First-principles data

* TiZrO4 (P2/c), neutral missing titanium atom (v_{Ti}), 36-atom host supercell, chemical potentials taken from the elemental phases: r²SCAN (remark: doubtful: it includes the strain energy of another functional's geometry) formation energy 17.07 eV
* Y2BiO2 (I4/mmm), neutral Y interstitial, 25-atom cell, from the pure elements: PBEsol (remark: doubtful: it includes the strain energy of another functional's geometry) formation energy 3.29 eV
* Cd4SSeTe2 (R3m), neutral S-on-Se antisite, 32-atom cell, from the pure elements: PW91 (remark: doubtful: it includes the strain energy of another functional's geometry) formation energy 0.05 eV
* Ta4Nb2CN5 (Pm), neutral N vacancy (site 3 of 5), 24-atom cell, from the pure elements: revPBE (remark: doubtful: it includes the strain energy of another functional's geometry) formation energy 3.09 eV
* Zn3Cd3S4Se2 (P3m1), neutral sulfur antisite on the selenium site (S_{Se}) (next to 1 Cd and 3 Zn), 36-atom host supercell, chemical potentials taken from the elemental phases: LDA (remark: doubtful: it includes the strain energy of another functional's geometry) formation energy -0.28 eV